| crystal | symmetry | functional | result |
|---|---|---|---|
| Li2PbGeS4 | I-42m | r2SCAN | S quadrupolar coupling constant CQ (absolute value) 22.0 MHz; highest-frequency S NQR line 11.5 MHz |
| InN (11-20) [P63mc] grown on RbMnF3 (100) [Pm-3m] | - | r2SCAN+rVV10 | work of separation 1.63 J m-2; shortest nearest-neighbor distance across the interface 2.05 angstrom; interfacial dipole 0.74 eV |